First-principles data

Compound; Symmetry; Functional; Maximum magnetic moment on an individual atom [Bohr magnetons]; μ_0M [T]; min(E_non-FM) − E_FM [meV per magnetic atom]
Ti3SeBr7; P3m1; r²SCAN+rVV10; 0.81; 0.12; 2